Task: estimate the HSE06 + SOC result for electrons in Ag1 In1 Te3 Zn1 in Cm.
Answer: maximum power factor per unit relaxation time (PF/τ) at 300 K 3.7 ×10¹⁰ W/(m K² s), maximum power factor per unit relaxation time (PF/τ) at 600 K 13 ×10¹⁰ W/(m K² s) and maximum power factor per unit relaxation time (PF/τ) at 900 K 26 ×10¹⁰ W/(m K² s)

Q: What does HSE06 + SOC give for holes in Cl1 Rh1 Te1 in C2/m?
A: The maximum power factor per unit relaxation time (PF/τ) at 300 K is 15 ×10¹⁰ W/(m K² s), the maximum power factor per unit relaxation time (PF/τ) at 600 K is 35 ×10¹⁰ W/(m K² s) and the maximum power factor per unit relaxation time (PF/τ) at 900 K is 47 ×10¹⁰ W/(m K² s).

Q: What does r2SCAN + SOC give for electrons in YSc3O6 in P21/m?
A: The maximum power factor per unit relaxation time (PF/τ) at 300 K is 4.6 ×10¹⁰ W/(m K² s), the maximum power factor per unit relaxation time (PF/τ) at 600 K is 11 ×10¹⁰ W/(m K² s) and the maximum power factor per unit relaxation time (PF/τ) at 900 K is 17 ×10¹⁰ W/(m K² s).

Q: What does r2SCAN + SOC give for electrons in IrSb3 in Im-3 (remark: The undoped crystal's own electrons and holes change the coefficient by 10 μV/K or more up to 10¹⁸ per cm³ at 600 K and up to 10¹⁹ at 900 K, and the second set's often at heavier doping and lower temperature too. Those values, of which some even have their sign reversed, hang on the gap, and on giving electrons and holes the same relaxation time. HSE06 gives these bands a gap of 0.70 eV)?
A: The peak relaxation-time-normalized power factor at 300 K with S at least 100 μV K⁻¹ in absolute value is 4.9 ×10¹⁰ W/(m K² s).

Task: estimate the r2SCAN + SOC result for electrons in Ca4P2Se in Fd-3m.
Answer: maximum power factor per unit relaxation time (PF/τ) at 300 K 2.8 ×10¹⁰ W/(m K² s), maximum power factor per unit relaxation time (PF/τ) at 600 K 7.6 ×10¹⁰ W/(m K² s) and maximum power factor per unit relaxation time (PF/τ) at 900 K 13 ×10¹⁰ W/(m K² s)

Q: What does r2SCAN + SOC give for holes in CaGa2S4 in Cccm?
A: The maximum power factor per unit relaxation time (PF/τ) at 300 K is 18 ×10¹⁰ W/(m K² s), the maximum power factor per unit relaxation time (PF/τ) at 600 K is 36 ×10¹⁰ W/(m K² s) and the maximum power factor per unit relaxation time (PF/τ) at 900 K is 50 ×10¹⁰ W/(m K² s).

Task: estimate the r2SCAN + SOC result for electrons in AgMnO4 in P21/c (remark: The undoped crystal's own electrons and holes change the coefficient by 10 μV/K or more up to 10¹⁸ per cm³ at 600 K and up to 10²⁰ at 900 K, and the second set's often at heavier doping and lower temperature too. Those values, of which some even have their sign reversed, hang on the gap, and on giving electrons and holes the same relaxation time. r2SCAN usually makes a gap too narrow. HSE06 gives these bands a gap of 1.41 eV).
Answer: maximum power factor per unit relaxation time (PF/τ) at 300 K 12 ×10¹⁰ W/(m K² s), maximum power factor per unit relaxation time (PF/τ) at 600 K 17 ×10¹⁰ W/(m K² s) and maximum power factor per unit relaxation time (PF/τ) at 900 K 19 ×10¹⁰ W/(m K² s)

Task: estimate the r2SCAN + SOC result for holes in Ga2 O5 Ti1 in Cmcm.
Answer: maximum power factor per unit relaxation time (PF/τ) at 300 K 16 ×10¹⁰ W/(m K² s), maximum power factor per unit relaxation time (PF/τ) at 600 K 36 ×10¹⁰ W/(m K² s) and maximum power factor per unit relaxation time (PF/τ) at 900 K 48 ×10¹⁰ W/(m K² s)

Q: What does r2SCAN + SOC give for holes in Na2 O7 P2 Pd1 in C2/c (remark: The holes are so heavy that they may hop rather than move in bands, which the calculation assumes)?
A: The maximum power factor per unit relaxation time (PF/τ) at 300 K is 12 ×10¹⁰ W/(m K² s), the maximum power factor per unit relaxation time (PF/τ) at 600 K is 13 ×10¹⁰ W/(m K² s) and the maximum power factor per unit relaxation time (PF/τ) at 900 K is 12 ×10¹⁰ W/(m K² s).

Q: What does r2SCAN + SOC give for holes in Ag1 F5 Pt1 in C2/c (remark: The undoped crystal's own electrons and holes change the coefficient by 10 μV/K or more up to 10²⁰ per cm³ at 600 K and up to 10²¹ at 900 K, and the second set's often at heavier doping and lower temperature too. Those values, of which some even have their sign reversed, hang on the gap, and on giving electrons and holes the same relaxation time. r2SCAN usually makes a gap too narrow. HSE06 gives these bands a gap of 1.82 eV; The holes are so heavy that they may hop rather than move in bands, which the calculation assumes)?
A: The maximum power factor per unit relaxation time (PF/τ) at 300 K is 7.2 ×10¹⁰ W/(m K² s), the maximum power factor per unit relaxation time (PF/τ) at 600 K is 6.5 ×10¹⁰ W/(m K² s) and the maximum power factor per unit relaxation time (PF/τ) at 900 K is 3.8 ×10¹⁰ W/(m K² s).

Task: estimate the HSE06 + SOC result for electrons in Ca2 N1 P1 Zn1 in P21/m.
Answer: maximum power factor per unit relaxation time (PF/τ) at 300 K 18 ×10¹⁰ W/(m K² s), maximum power factor per unit relaxation time (PF/τ) at 600 K 39 ×10¹⁰ W/(m K² s) and maximum power factor per unit relaxation time (PF/τ) at 900 K 54 ×10¹⁰ W/(m K² s)

Task: estimate the r2SCAN + SOC result for electrons in Na2 O10 Te2 U1 in C2/m (remark: The electrons are so heavy that they may hop rather than move in bands, which the calculation assumes).
Answer: maximum power factor per unit relaxation time (PF/τ) at 300 K 2.6 ×10¹⁰ W/(m K² s), maximum power factor per unit relaxation time (PF/τ) at 600 K 1.6 ×10¹⁰ W/(m K² s) and maximum power factor per unit relaxation time (PF/τ) at 900 K 1.2 ×10¹⁰ W/(m K² s)

Task: estimate the r2SCAN + SOC result for electrons in yttrium oxyorthogermanate in C2/c.
Answer: maximum power factor per unit relaxation time (PF/τ) at 300 K 2.9 ×10¹⁰ W/(m K² s), maximum power factor per unit relaxation time (PF/τ) at 600 K 7.7 ×10¹⁰ W/(m K² s) and maximum power factor per unit relaxation time (PF/τ) at 900 K 14 ×10¹⁰ W/(m K² s)

Q: What does HSE06 + SOC give for electrons in magnesium ditantalate in P321?
A: The maximum power factor per unit relaxation time (PF/τ) at 300 K is 9.2 ×10¹⁰ W/(m K² s), the maximum power factor per unit relaxation time (PF/τ) at 600 K is 17 ×10¹⁰ W/(m K² s) and the maximum power factor per unit relaxation time (PF/τ) at 900 K is 22 ×10¹⁰ W/(m K² s).

Q: What does HSE06 + SOC give for holes in Ir1 S4 Sb1 in C2/m?
A: The maximum power factor per unit relaxation time (PF/τ) at 300 K is 40 ×10¹⁰ W/(m K² s), the maximum power factor per unit relaxation time (PF/τ) at 600 K is 67 ×10¹⁰ W/(m K² s) and the maximum power factor per unit relaxation time (PF/τ) at 900 K is 78 ×10¹⁰ W/(m K² s).

Task: estimate the HSE06 + SOC result for holes in Ag2 Al1 B1 S4 in I-4.
Answer: maximum power factor per unit relaxation time (PF/τ) at 300 K 19 ×10¹⁰ W/(m K² s), maximum power factor per unit relaxation time (PF/τ) at 600 K 46 ×10¹⁰ W/(m K² s) and maximum power factor per unit relaxation time (PF/τ) at 900 K 58 ×10¹⁰ W/(m K² s)

Task: estimate the r2SCAN + SOC result for holes in Ba6 O1 S2 Se3 in C2/m.
Answer: peak relaxation-time-normalized power factor at 300 K with S at least 100 μV K⁻¹ in absolute value 12 ×10¹⁰ W/(m K² s)

Task: estimate the HSE06 + SOC result for electrons in As2 O8 Sc1 Y1 in I-4m2.
Answer: peak relaxation-time-normalized power factor at 300 K with S at least 100 μV K⁻¹ in absolute value 3.0 ×10¹⁰ W/(m K² s) and peak relaxation-time-normalized power factor at 600 K with S at least 100 μV K⁻¹ in absolute value 20 ×10¹⁰ W/(m K² s)

Q: What does HSE06 + SOC give for electrons in In1 Si1 Te1 in R-3m?
A: The maximum power factor per unit relaxation time (PF/τ) at 300 K is 16 ×10¹⁰ W/(m K² s).

Q: What does r2SCAN + SOC give for electrons in Bi1 O3 Sr1 in C2/c (remark: The undoped crystal's own electrons and holes change the coefficient by 10 μV/K or more up to 10¹⁸ per cm³ at 900 K, and the second set's often at heavier doping and lower temperature too. Those values hang on the gap, and on giving electrons and holes the same relaxation time. r2SCAN usually makes a gap too narrow. HSE06 gives these bands a gap of 1.29 eV)?
A: The maximum power factor per unit relaxation time (PF/τ) at 300 K is 5.9 ×10¹⁰ W/(m K² s), the maximum power factor per unit relaxation time (PF/τ) at 600 K is 18 ×10¹⁰ W/(m K² s) and the maximum power factor per unit relaxation time (PF/τ) at 900 K is 32 ×10¹⁰ W/(m K² s).

Task: estimate the HSE06 + SOC result for electrons in stannous sulfide in Cmcm.
Answer: peak relaxation-time-normalized power factor at 600 K with S at least 100 μV K⁻¹ in absolute value 18 ×10¹⁰ W/(m K² s) and peak relaxation-time-normalized power factor at 900 K with S at least 100 μV K⁻¹ in absolute value 44 ×10¹⁰ W/(m K² s)

Q: What does HSE06 + SOC give for holes in Cd2 Hg1 S3 in Cmc21?
A: The maximum power factor per unit relaxation time (PF/τ) at 300 K is 10 ×10¹⁰ W/(m K² s), the maximum power factor per unit relaxation time (PF/τ) at 600 K is 30 ×10¹⁰ W/(m K² s) and the maximum power factor per unit relaxation time (PF/τ) at 900 K is 51 ×10¹⁰ W/(m K² s).

Q: What does HSE06 + SOC give for holes in Ba1 Ga1 O7 Y1 Zn3 in P63mc?
A: The maximum power factor per unit relaxation time (PF/τ) at 300 K is 23 ×10¹⁰ W/(m K² s), the maximum power factor per unit relaxation time (PF/τ) at 600 K is 39 ×10¹⁰ W/(m K² s) and the maximum power factor per unit relaxation time (PF/τ) at 900 K is 46 ×10¹⁰ W/(m K² s).

Task: estimate the r2SCAN + SOC result for holes in ZnGa4As4S in R3m (remark: The undoped crystal's own electrons and holes change the coefficient by 10 μV/K or more up to 10¹⁸ per cm³ at 900 K, and the second set's often at heavier doping and lower temperature too. Those values hang on the gap, and on giving electrons and holes the same relaxation time. r2SCAN usually makes a gap too narrow. HSE06 gives these bands a gap of 1.32 eV).
Answer: maximum power factor per unit relaxation time (PF/τ) at 300 K 3.2 ×10¹⁰ W/(m K² s) and maximum power factor per unit relaxation time (PF/τ) at 900 K 21 ×10¹⁰ W/(m K² s)

Q: What does HSE06 + SOC give for holes in Al2 Ga1 Sb3 in Cc?
A: The peak relaxation-time-normalized power factor at 600 K with S at least 100 μV K⁻¹ in absolute value is 15 ×10¹⁰ W/(m K² s) and the peak relaxation-time-normalized power factor at 900 K with S at least 100 μV K⁻¹ in absolute value is 32 ×10¹⁰ W/(m K² s).

Task: estimate the HSE06 + SOC result for electrons in BaTeO3 in P21/m.
Answer: maximum power factor per unit relaxation time (PF/τ) at 300 K 11 ×10¹⁰ W/(m K² s), maximum power factor per unit relaxation time (PF/τ) at 600 K 20 ×10¹⁰ W/(m K² s) and maximum power factor per unit relaxation time (PF/τ) at 900 K 29 ×10¹⁰ W/(m K² s)

Q: What does HSE06 + SOC give for holes in La2 O5 Sr2 in Cmce?
A: The peak relaxation-time-normalized power factor at 300 K with S at least 100 μV K⁻¹ in absolute value is 10 ×10¹⁰ W/(m K² s).

Q: What does HSE06 + SOC give for electrons in In2 S7 Sn3 in P21/m?
A: The maximum power factor per unit relaxation time (PF/τ) at 300 K is 9.6 ×10¹⁰ W/(m K² s), the maximum power factor per unit relaxation time (PF/τ) at 600 K is 20 ×10¹⁰ W/(m K² s) and the maximum power factor per unit relaxation time (PF/τ) at 900 K is 25 ×10¹⁰ W/(m K² s).

Task: estimate the HSE06 + SOC result for holes in Zn2Si2SbAs3 in C2.
Answer: peak relaxation-time-normalized power factor at 300 K with S at least 100 μV K⁻¹ in absolute value 6.1 ×10¹⁰ W/(m K² s) and peak relaxation-time-normalized power factor at 600 K with S at least 100 μV K⁻¹ in absolute value 25 ×10¹⁰ W/(m K² s)

Task: estimate the HSE06 + SOC result for holes in zinc-blende GeSi in F-43m.
Answer: maximum power factor per unit relaxation time (PF/τ) at 300 K 9.4 ×10¹⁰ W/(m K² s), maximum power factor per unit relaxation time (PF/τ) at 600 K 33 ×10¹⁰ W/(m K² s) and maximum power factor per unit relaxation time (PF/τ) at 900 K 64 ×10¹⁰ W/(m K² s)

Q: What does r2SCAN + SOC give for electrons in Mg3 O8 Ta2 in C2/c (remark: The electrons are so heavy that they may hop rather than move in bands, which the calculation assumes)?
A: The maximum power factor per unit relaxation time (PF/τ) at 300 K is 6.8 ×10¹⁰ W/(m K² s), the maximum power factor per unit relaxation time (PF/τ) at 600 K is 7.4 ×10¹⁰ W/(m K² s) and the maximum power factor per unit relaxation time (PF/τ) at 900 K is 7.2 ×10¹⁰ W/(m K² s).

Task: estimate the r2SCAN + SOC result for electrons in tricesium bismuthide in Fm-3m (remark: The undoped crystal's own electrons and holes change the coefficient by 10 μV/K or more up to 10¹⁸ per cm³ at 900 K, and the second set's often at heavier doping and lower temperature too. Those values hang on the gap, and on giving electrons and holes the same relaxation time. r2SCAN usually makes a gap too narrow. HSE06 gives these bands a gap of 0.54 eV).
Answer: peak relaxation-time-normalized power factor at 300 K with S at least 100 μV K⁻¹ in absolute value 1.5 ×10¹⁰ W/(m K² s)